DFT results

Within PET-MAD-S 1.6 (machine-learned potential), Pb2NBr in R-3m, rhombohedral is found to have a cell volume V (hexagonal axes, 12 atoms) of 288.3 Å³.
Within r²SCAN, SnGeSe3 in Cmc21, orthorhombic is found to have a cell volume V (20 atoms) of 602.6 Å³.
Within PBE, AlGa2N3 in Imm2, orthorhombic is found to have a cell volume V of 136.6 Å³ and a number of formula units Z of 2.
Within HSE06+D3(BJ), ordered Mo0.25W0.75SSe in P1, triclinic is found to have a cell volume V of 214.0 Å³ and a number of atoms in the cell of 12.
Within r2SCAN+rVV10, Ca2GeTe3 in Immm, orthorhombic is found to have a cell volume V of 364.0 Å³, a number of formula units Z of 2 and a volume per atom of 30.33 Å³.
Within r²SCAN, Nd8PoO31As7F in P1, triclinic is found to have a cell volume V (48 atoms) of 659.5 Å³ and a volume per atom of 13.74 Å³.
Within LAK, C14 ZrAl2 in P63/mmc is found to have a cell volume V (12 atoms) of 214.9 Å³.
Within MACE-MPA-0 (machine-learned potential), SrGeCO in P3m1, trigonal is found to have a cell volume V (Z = 1) of 77.69 Å³.
Within PET-OMat-S (machine-learned potential), Hf2Mn3Co in R-3m is found to have a cell volume V (hexagonal axes, Z = 3) of 249.7 Å³.
Rb2KNa3F6 in C2 was studied in PET-MAD-S 1.6 (machine-learned potential), where its cell volume V equals 413.7 Å³, its number of atoms in the cell equals 24 and its volume per atom equals 17.24 Å³.
4H-Ag in P63/mmc, hexagonal was studied in PBEsol, where its cell volume V equals 66.54 Å³ and its number of atoms in the cell equals 4.
Bi6TeO12 in R-3 was studied in r2SCAN+rVV10, where its cell volume V (hexagonal axes) equals 874.4 Å³ and its number of atoms in the cell equals 57.
Within r²SCAN, Zr3N4 in Pnma, orthorhombic is found to have a cell volume V (28 atoms) of 330.7 Å³.
SiTe2 in P21/c was studied in PBEsol (remark: doubtful: it relaxed to a cell whose proportions differ from the given one's by over 8%), where its cell volume V equals 1133 Å³, its number of formula units Z equals 12 and its volume per atom equals 31.48 Å³.
Within SevenNet-0 (machine-learned potential), SnK2CSiO7 in P21/m, monoclinic is found to have a cell volume V of 388.9 Å³ and a number of formula units Z of 2.
Ta2MgLi2O7 in I4/mmm, tetragonal was studied in SevenNet-l3i5+D3(BJ) (machine-learned potential), where its cell volume V equals 277.8 Å³ and its number of formula units Z equals 2.